First-principles data

ZnSnCl₆ (space group #143) | PET-MAD-S 1.6+D3(BJ) (machine-learned potential) | cell volume V 561.6 Å³ | number of atoms in the cell 24 | volume per atom 23.40 Å³
Hf3Ti3Ge2Si (space group P-62m) | r2SCAN | cell volume (9 atoms) 157.2 Å³
VW₂MoC₄ (space group #25) | r2SCAN | volume of the unit cell 80.94 Å³ | number of atoms in the cell 8
CoPtNi4 (space group C2/m) | EAM (force field) | cell volume V (Z = 2) 135.3 Å³
ScCrSi (space group P4/nmm) | r2SCAN | cell volume 102.3 Å³ | number of formula units Z 2
MgScPdNi (space group F-43m) | r2SCAN+rVV10 | conventional cell volume 250.4 Å³ | number of atoms in the cell 16
KSnH (space group #40) | HSE06 | unit cell volume 338.8 Å³ | number of formula units Z 4
Au₂Ga₃Sn (space group #224) | r2SCAN | volume of the unit cell (12 atoms) 247.9 Å³ | volume per atom 20.66 Å³
Li₂TaNbO₆ (space group #123) | LDA | conventional cell volume 118.8 Å³ | number of atoms in the cell 10
GeH4 (space group I-43m) | rev-vdW-DF2 (remark: doubtful: two programs disagree under rev-vdW-DF2) | unit cell volume (10 atoms) 149.5 Å³
Bi2CoSnO6 (space group P-1) | r2SCAN+U+rVV10 | conventional cell volume (Z = 2) 294.0 Å³ | volume per atom 14.70 Å³
Sn₇GeO₁₆ (space group #71) | r2SCAN | volume of the unit cell (48 atoms) 563.0 Å³
Al₃NiPt (space group #156) | r2SCAN | volume of the conventional unit cell (5 atoms) 73.95 Å³ | volume per atom 14.79 Å³
ZrCuSi (space group #187) | HSE06 | conventional cell volume (3 atoms) 47.85 Å³
Sn₂CdO₂Cl₂ (space group #12) | LDA | volume of the unit cell 276.5 Å³ | number of atoms in the cell 14 | volume per atom 19.75 Å³
Sc3In2N5 (space group Immm) | PBE | volume of the unit cell 242.9 Å³ | number of atoms in the cell 20
Pt₄AlSi (space group #123) | r2SCAN | volume of the conventional unit cell 93.84 Å³ | number of atoms in the cell 6 | volume per atom 15.64 Å³
Li₅NCl₂ (space group #166) | r2SCAN+D3(BJ) | volume of the unit cell (hexagonal axes) 314.0 Å³ | number of atoms in the cell 24
Ir₂Zn₂Sb (space group #54) | r2SCAN | volume of the unit cell (Z = 4) 327.6 Å³
YIrSbO (space group #129) | r2SCAN | conventional cell volume 146.8 Å³ | number of atoms in the cell 8 | volume per atom 18.35 Å³
PdPt₃Ge₂Si₂ (space group #6) | PBEsol | unit cell volume (Z = 1) 123.6 Å³
Cs₂TeBrF₆ (space group #225) | PBEsol | volume of the unit cell (Z = 4) 985.6 Å³ | volume per atom 24.64 Å³
PbCdSSe (space group #25) | PET-OMat-S (machine-learned potential) | volume of the unit cell (4 atoms) 131.9 Å³
MgZnGe2O6 (space group R3) | HSE06 | cell volume V (hexagonal axes) 293.4 Å³ | number of atoms in the cell 30
ScThI₆ (space group #162) | r2SCAN+rVV10 | conventional cell volume 337.4 Å³ | number of atoms in the cell 8
Cd₃ZnTe₂Se₂ (space group #35) | PBE | unit cell volume 499.9 Å³ | number of formula units Z 2
SnV₃S₆ (space group #193) | r2SCAN | unit-cell volume 394.8 Å³ | number of formula units Z 2 | volume per atom 19.74 Å³
alpha-lead(II) oxide (space group #129) | MACE-MPA-0+D3(BJ) (machine-learned potential) | cell volume V (Z = 2) 83.71 Å³
PtCd₇Sb₁₆ (space group #23) | r2SCAN+rVV10 | cell volume V 1473 Å³ | number of atoms in the cell 48
NaLiMn2O3 (space group P212121) | PBE+U | cell volume 356.7 Å³ | number of atoms in the cell 28
AlB2 (space group P6/mmm) | LDA | volume of the unit cell 24.73 Å³ | number of atoms in the cell 3
YNiAl₄Ga₂ (space group #166) | r2SCAN+rVV10 | cell volume V (hexagonal axes, Z = 3) 442.5 Å³